formula; space group; case; functional; formation energy with Fermi level in mid gap [eV]
Y2Hf2O5Se2; I4/mmm, #139; Se-on-O antisite defect (Se_O), site 2a at 0 0 0, in the growth that favours it most; r2SCAN with HSE06 band edges; 1.37